Computed values

1. tetragonal Cu2InAlS4 (I-4): DFT-r2SCAN most intense Raman peak 302 cm⁻¹, area % of the strongest Raman peak 61, scattering efficiency of the strongest Raman-active phonon 6700 ×10⁻⁹ per cm per sr, differential Raman cross section per unit volume summed over all lines 11000 ×10⁻⁹ per cm per sr, average high-frequency dielectric constant ε_∞ 6.92
2. La2NSe (R-3m): DFT-r2SCAN zz component of the La electric-field-gradient tensor in its principal axis system 0.63 ×10²¹ V/m², La quadrupolar asymmetry parameter η_Q 0.00, La quadrupolar coupling magnitude 3.14 MHz, highest-frequency La NQR line 0.673 MHz, zz component of the N electric-field-gradient tensor in its principal axis system 0.29 ×10²¹ V/m², N quadrupolar asymmetry parameter η_Q 0.00
3. gamma-magnesium orthogermanate, temperature: 300, mass of: Mg, mass: 58.7: Boltzmann equation in r2SCAN, with Mg's mass set to 58.7 relative coherence contribution to the lattice thermal conductivity at room temperature (BTE, r2SCAN, one element's mass changed) 1.69 %, 4-phonon to total scattering rate ratio τ_4ph⁻¹/τ_tot⁻¹ for heat-carrying modes with one element's mass rescaled (phonon BTE, r2SCAN, 300 K) 3.3 %, phonon mean free path at 50% cumulative lattice thermal conductivity at room temperature (BTE, r2SCAN, one element's mass changed) 158.1 nm, a-axis lattice thermal conductivity κ_lat at room temperature with mass substitution on one element (r2SCAN, phonon BTE) 29.61 W m⁻¹ K⁻¹, κ_l,b (300 K, BTE, r2SCAN, mass substitution on one element) 29.61 W m⁻¹ K⁻¹, phonon thermal conductivity in the c direction at room temperature from the BTE with r2SCAN force constants and one element assigned a different mass 29.61 W m⁻¹ K⁻¹
4. tetragonal CrNi3Pt4 (I4/mmm): DFT-r2SCAN Cr-projected spin moment magnitude from a calculation with spin-orbit coupling 2.99 μ_B, Pt-projected spin moment magnitude from a calculation with spin-orbit coupling 0.24 μ_B, total spin magnetization with SOC 0.03 μB per formula unit
5. cubic HfFe4Sb (F-43m): r2SCAN + spin-orbit coupling orbital moment of Hf for a-axis magnetisation -0.046 μ_B, orbital moment of Fe for a-axis magnetisation 0.057 μ_B, orbital moment of Sb for a-axis magnetisation -0.007 μ_B
6. LiReO2F4 (P-421m): r2SCAN+rVV10 Re quadrupolar coupling magnitude 1069 MHz, highest-frequency Re NQR line 293 MHz, zz component of the O electric-field-gradient tensor in its principal axis system 8.03 ×10²¹ V/m², O quadrupolar asymmetry parameter η_Q 0.23, O quadrupolar coupling magnitude 4.97 MHz, highest-frequency O NQR line 1.48 MHz
7. triclinic SrMoON2 (P1): DFT-r2SCAN mean atoms-in-molecules (AIM) charge on Sr 1.59 e, mean atoms-in-molecules (AIM) charge on Mo 2.39 e, mean atoms-in-molecules (AIM) charge on O -1.28 e, mean atoms-in-molecules (AIM) charge on N -1.35 e
8. monoclinic ZnMnTi(PO4)3 (Cc): r2SCAN+U u_rms(Zn) along a at 298 K 0.083 Å, rms vibrational amplitude of Zn in the b direction at 298 K 0.135 Å, u_rms of Zn along c at 298 K 0.126 Å, u_rms(Mn) along a at 298 K 0.071 Å, rms vibrational amplitude of Mn in the b direction at 298 K 0.072 Å, u_rms of Mn along c at 298 K 0.075 Å
9. monoclinic RuFeP2 (P21/m): PBEsol+SOC calculated E_gap 0.0 eV
10. orthorhombic LiSr2Ge3 (Fddd): DFT-r2SCAN Sr 4d partial density of states at the Fermi level per eV per Sr atom 0.17, Ge 4s partial density of states at the Fermi level per eV per Ge atom 0.003, Ge 4p partial density of states at the Fermi level per eV per Ge atom 0.17
11. Nb5Ga13 (Cmmm): DFT-r2SCAN ρλ along the worst axis 46.4 ×10⁻¹⁶ Ω m²
12. KAlTe2 (I4/mcm): r2SCAN+rVV10 electron effective mass m_n* (density of states) 0.35 m_0, N_c at room temperature 5.2e+18 cm^-3, energy difference between the first and second conduction bands 1.57 eV, m_h* 0.67 m_0, hole density-of-states effective mass 2.2 m_0, effective valence band density of states (300 K) 8.1e+19 cm^-3
13. orthorhombic Ti2FeRh5 (Pbam): DFT-r2SCAN zz component of the Ti electric-field-gradient tensor in its principal axis system -0.66 ×10²¹ V/m², Ti quadrupolar asymmetry parameter η_Q 0.02, Ti quadrupolar coupling magnitude 3.95 MHz, highest-frequency Ti NQR line 0.846 MHz, zz component of the Fe electric-field-gradient tensor in its principal axis system 1.92 ×10²¹ V/m², Fe quadrupolar asymmetry parameter η_Q 0.14
14. orthorhombic Be2PN3 (Cmc21): r2SCAN+rVV10 theoretical density 3.24 g/cm3, E_compound − E_competing phases -170 meV atom⁻¹, crystal binding energy relative to isolated atoms 5.51 eV atom⁻¹
15. BaAgCuS2 (Cmme): r2SCAN shifted to the HSE06 gap refractive index extrapolated to infinite wavelength 2.53, electronic part of the relative permittivity (ε_el) 6.39, refractive index n (λ = 589 nm) 2.74, static electronic birefringence 0.153, optical birefringence at 589 nm 0.250, absorption threshold for vertical transitions at α = 1 μm⁻¹ 2.61 eV
16. monoclinic Nb2NiS5 (C2/m): DFT-r2SCAN average volume of nickel atoms by Bader partitioning 12.1 Å^3, average volume of niobium atoms by Bader partitioning 12.3 Å^3, average volume of sulfur atoms by Bader partitioning 21.9 Å^3